DFT results

* ordered In0.5Al0.5Sb (space group P3m1, No. 156): PBE volume of the unit cell 131.6 Å³, number of atoms in the cell 4, volume per atom 32.89 Å³
* SrPbTi2O6 (space group P4/mmm, No. 123): MACE-MPA-0 (machine-learned potential) unit cell volume 124.0 Å³, number of formula units Z 1
* NaMgPO4 (sodium magnesium orthophosphate) (space group I-4, No. 82): r2SCAN unit cell volume (14 atoms) 192.8 Å³, volume per atom 13.77 Å³
* BaHfTa2O8 (space group P-3m1): PBEsol conventional cell volume (Z = 1) 213.4 Å³
* TiGeMoO6 (space group P-1): HSE06 cell volume 363.6 Å³, number of atoms in the cell 36
* CoNiSi2 (space group Pmn21): PBEsol unit cell volume (Z = 2) 92.77 Å³
* InS (indium(II) sulfide) (space group P63/mmc, No. 194): rev-vdW-DF2 unit cell volume 214.0 Å³, number of formula units Z 4
* YHf4Ru5 (space group P4/mmm, No. 123): PET-MAD-S 1.6 (machine-learned potential) unit cell volume 175.6 Å³, number of atoms in the cell 10, volume per atom 17.56 Å³